r²SCAN predicts that CsLi(NH2)2 (P6222) has a NLO coefficient d_powder of 0.00 pm/V and a max. d_SHG (all polarizations parallel) of 0.00 pm/V.
r²SCAN predicts that Al2O7RaSb2 (R32) has an electric field gradient Vzz at Ra of 0.44 ×10²¹ V/m², a quadrupole asymmetry parameter for radium of 0.00, an electric field gradient Vzz at Al of -0.74 ×10²¹ V/m², a quadrupole asymmetry parameter for aluminum of 0.00, a magnitude of CQ(Al) of 2.62 MHz and a highest zero-field quadrupole resonance frequency of the Al nuclei of 0.786 MHz.